Computed values

- monoclinic Ni2TiS4 [C2/m]: DFT-r2SCAN cell volume V (Z = 2) 225.5 Å³
- trigonal CuFeSe2 [P3m1]: DFT-PBE cell volume V 86.20 Å³, number of formula units Z 1
- monoclinic In3GaP3As [Cm]: MACE-MPA-0 (machine-learned potential) cell volume V 413.8 Å³, number of formula units Z 2
- monoclinic V2S3Se [Pm]: rVV10 cell volume V 111.3 Å³, number of formula units Z 1, volume per atom 18.55 Å³
- triclinic Li2CaCeBr8 [P-1]: r2SCAN+rVV10 cell volume V 369.2 Å³, number of atoms in the cell 12, volume per atom 30.77 Å³
- trigonal Pt2NiCu3 [P-3m1]: DFT-PBE cell volume V 79.83 Å³, number of atoms in the cell 6
- tetragonal ScMnSi [P4/nmm]: DFT-r2SCAN cell volume V (6 atoms) 96.72 Å³, volume per atom 16.12 Å³
- tetragonal Ir4GaGe4 [P-4c2]: DFT-r2SCAN cell volume V 589.3 Å³, number of atoms in the cell 36, volume per atom 16.37 Å³